| Formula | Space group | Method | Poisson's ratio | Density [g cm⁻³] | Inverse volume compressibility [GPa] |
|---|---|---|---|---|---|
| tetragonal SrCuAuGe2 | #119 | r2SCAN | 0.31 | 8.20 | 80.0 |